Simulation summary

With HSE06 hybrid DFT, we obtain for interstitial Ag in amorphous HfO2 (remark: this method failed its lab check; a learned potential made the glass) a std. dev. of the +2/+1 charge transition level (above VBM, over sites) of 0.19 eV, a std. dev. of the +1/0 charge transition level (above VBM, over sites) of 0.22 eV, a std. dev. of the 0/-1 charge transition level (above VBM, over sites) of 0.30 eV and a std. dev. of the +1/-1 charge transition level (above VBM, over sites) of 0.25 eV.

Calculations on substitutional hafnium on the silicon site in amorphous silicon-nitrogen-oxygen (36.4 at.% Si, 18.2 at.% N and 45.5 at.% O) with HSE06 hybrid DFT (remark: this method failed its lab check in oxides; a learned potential made the glass; HSE06 spreads holes too much in silica) yield a std. dev. of the 0/-1 charge transition level (above VBM, over sites) of 0.81 eV.

With HSE06 hybrid DFT, we obtain for Cl on O's site in amorphous ZnSnO3 (remark: this method failed its lab check; a learned potential made the glass; only 3 of 6 sites gave a value) a std. dev. of the 0/-1 charge transition level (above VBM, over sites) of 0.66 eV.

With HSE06 hybrid DFT, we obtain for Zr on Al's site in amorphous Al2O3 (remark: this method failed its lab check; a learned potential made the glass) a std. dev. of the +1/0 charge transition level (above VBM, over sites) of 0.33 eV, a std. dev. of the 0/-1 charge transition level (above VBM, over sites) of 0.39 eV and a std. dev. of the +1/-1 charge transition level (above VBM, over sites) of 0.21 eV.

Calculations on Sb on Si's site in amorphous Si3N4 with HSE06 hybrid DFT (remark: this method failed its lab check in oxides; a learned potential made the glass) yield a std. dev. of the +1/0 charge transition level (above VBM, over sites) of 0.84 eV, a std. dev. of the 0/-1 charge transition level (above VBM, over sites) of 0.28 eV and a std. dev. of the +1/-1 charge transition level (above VBM, over sites) of 0.54 eV.

Calculations on an interstitial silver atom in amorphous silicon-nitrogen-oxygen (40 at.% Si, 40 at.% N and 20 at.% O) with HSE06 hybrid DFT (remark: this method failed its lab check in oxides; a learned potential made the glass) yield a std. dev. of the +1/0 charge transition level (above VBM, over sites) of 0.45 eV, a std. dev. of the 0/-1 charge transition level (above VBM, over sites) of 0.72 eV and a std. dev. of the +1/-1 charge transition level (above VBM, over sites) of 0.46 eV.

Calculations on substitutional copper on the tin site in amorphous tin-oxygen (33.3 at.% Sn and 66.7 at.% O) with HSE06 hybrid DFT (remark: this method failed its lab check; a learned potential made the glass; only 3 of 6 sites gave a value; often metastable) yield a std. dev. of the -2/-3 charge transition level (above VBM, over sites) of 0.16 eV.

With HSE06 hybrid DFT, we obtain for an interstitial potassium atom in amorphous lanthanum-silicon-oxygen (18.2 at.% La, 18.2 at.% Si and 63.6 at.% O) (remark: this method failed its lab check; a learned potential made the glass; the carrier often lies away from the defect) a std. dev. of the +1/0 charge transition level (above VBM, over sites) of 0.29 eV.

Calculations on substitutional silicon on the titanium site in amorphous strontium-titanium-oxygen (20 at.% Sr, 20 at.% Ti and 60 at.% O) with HSE06 hybrid DFT (remark: this method failed its lab check; a learned potential made the glass; the carrier often lies away from the defect) yield a std. dev. of the 0/-1 charge transition level (above VBM, over sites) of 0.16 eV and a std. dev. of the -1/-2 charge transition level (above VBM, over sites) of 0.14 eV.

With HSE06 hybrid DFT, we obtain for substitutional carbon on the oxygen site in amorphous silicon-oxygen (33.3 at.% Si and 66.7 at.% O) (remark: this method failed its lab check; a learned potential made the glass; HSE06 spreads holes too much in silica) a std. dev. of the +2/+1 charge transition level (above VBM, over sites) of 0.41 eV, a std. dev. of the +1/0 charge transition level (above VBM, over sites) of 0.61 eV, a std. dev. of the 0/-1 charge transition level (above VBM, over sites) of 0.25 eV and a std. dev. of the -1/-2 charge transition level (above VBM, over sites) of 0.92 eV.

With HSE06 hybrid DFT, we obtain for substitutional chlorine on the oxygen site in amorphous zirconium-silicon-oxygen (16.7 at.% Zr, 16.7 at.% Si and 66.7 at.% O) (remark: this method failed its lab check; a learned potential made the glass) a std. dev. of the +1/0 charge transition level (above VBM, over sites) of 0.23 eV and a std. dev. of the 0/-1 charge transition level (above VBM, over sites) of 0.65 eV.